Computed values

Within r²SCAN+rVV10, trigonal InSe3Si in P-31m is found to have a volume of the conventional unit cell of 249.8 Å³ and a number of formula units Z of 2.
antiperovskite CLa3Pb was studied in PBE, where its volume of the conventional unit cell equals 146.6 Å³ and its number of atoms in the cell equals 5.
Within PBEsol, tetragonal Fe3Rh5 in P4/mmm is found to have a volume of the conventional unit cell (Z = 1) of 101.0 Å³ and a volume per atom of 12.63 Å³.
monoclinic Ca2MnO6W in P2_1/c was studied in r²SCAN+U, where its volume of the conventional unit cell (Z = 2) equals 240.8 Å³.
Within PET-OMat-S (machine-learned potential), Cs3TeH in Pm-3m is found to have a volume of the conventional unit cell (5 atoms) of 212.4 Å³ and a volume per atom of 42.49 Å³.
Hf2S3Se in P21/m was studied in HSE06+D3, where its volume of the conventional unit cell (12 atoms) equals 282.3 Å³.
Within PET-MAD-S 1.6 (machine-learned potential), tetragonal AgCl6CsInK in P4_2/mmc is found to have a volume of the conventional unit cell of 569.4 Å³ and a number of atoms in the cell of 20.
Within PET-OMat-S (machine-learned potential), La7NdRh2Ag6 in Fmm2 is found to have a volume of the conventional unit cell of 1767 Å³ and a number of formula units Z of 4.